Computed values

When BeTe(110) grown on CdSiAs2(110) is calculated with r2SCAN+rVV10 with HSE06 band edges (remark: not checked against measurements), the barrier height for holes going from BeTe to CdSiAs2 is -0.15 eV and the barrier height for electrons going from CdSiAs2 to BeTe is 0.78 eV.
When Ba2NF(10-14) grown on SnO2(100) is calculated with r2SCAN+rVV10 with HSE06 band edges, the barrier height for holes going from Ba2NF to SnO2 is 3.21 eV and the barrier height for electrons going from SnO2 to Ba2NF is 2.20 eV.
We ran r2SCAN+rVV10 with HSE06 band edges on ZnSnSb2(101) grown on CuGaS2(101) and found that its barrier height for holes going from ZnSnSb2 to CuGaS2 is 1.27 eV and its barrier height for electrons going from CuGaS2 to ZnSnSb2 is -0.547 eV.
We ran r2SCAN+rVV10 with HSE06 band edges on BaTe2(112) grown on KMgH3(110) and found that its barrier height for holes going from BaTe2 to KMgH3 is 2.09 eV and its barrier height for electrons going from KMgH3 to BaTe2 is -0.45 eV.